Simulation summary

r²SCAN+rVV10 shifted to the HSE06 gap predicts that monoclinic TlAgRe<sub>2</sub>O<sub>8</sub> (C2/m) has an onset of direct absorption at 1 per μm of 4.28 eV, a theoretical onset above band gap of 0.03 eV, an onset of direct absorption at 10 per μm of 4.62 eV, a direct absorption at 589 nm of 0.00 per μm and an efficiency of an ideal solar cell 0.5 μm thick by direct absorption of 0.0 %.

r²SCAN predicts that orthorhombic CaNi<sub>2</sub>Zn<sub>10</sub> (Fmmm) has a resistivity times mean free path along worst axis of 14.3 ×10⁻¹⁶ Ω m².

r²SCAN predicts that ThCr2Si2-type YIr<sub>2</sub>Si<sub>2</sub> has a depth of absorption at 30.4 nm by TDDFT of 14.3 nm, a depth of absorption at 58.4 nm by TDDFT of 11.9 nm, a reflectance at 30.4 nm by TDDFT of 2.28 % and a reflectance at 58.4 nm by TDDFT of 14.3 %.

r²SCAN+rVV10 with HSE06 band edges predicts that oxygen replacing nitrogen in tetragonal SrCa<sub>2</sub>BiN (P4/mmm) (growth conditions most conducive to defect formation) has a formation energy with Fermi level at valence band top (charge +1) of -0.67 eV and a formation energy with Fermi level at valence band top (charge 0) of 0.16 eV.

PBEsol gives the hexagonal Y<sub>4</sub>InSnC<sub>2</sub>(11-20) surface (P-6m2) (d<sub>slab</sub> = 3.6 Å) a work function of 2.4 eV.

r²SCAN+rVV10 gives C8H10CdClN5O2S2 (P21) an elastic constant (C11) of 30.7 GPa, an elastic constant (C12) of 20.2 GPa, an elastic constant (C13) of 14.5 GPa, an elastic constant (C22) of 36.5 GPa, an elastic constant (C23) of 11.7 GPa and an elastic constant (C33) of 26.1 GPa.

HSE06 + spin-orbit coupling predicts that positive charge carriers (holes) in monoclinic C<sub>12</sub>H<sub>18</sub>BaN<sub>8</sub>O<sub>10</sub> (C2) has a Seebeck coefficient at 600 K (doping 1e+18 per cm³) of 744 μV/K, a Seebeck coefficient at 600 K (doping 1e+19 per cm³) of 546 μV/K, a Seebeck coefficient at 600 K (doping 1e+20 per cm³) of 346 μV/K and a Seebeck coefficient at 600 K (doping 1e+21 per cm³) of 135 μV/K.

r²SCAN+rVV10 shifted to the HSE06 gap gives C11H14N4O5 (P-1) a refractive index at 589 nm (at 45° from c) of 1.66, a refractive index at 589 nm (at 48° from b) of 1.75 and a refractive index at 589 nm (at 43° from b) of 1.93.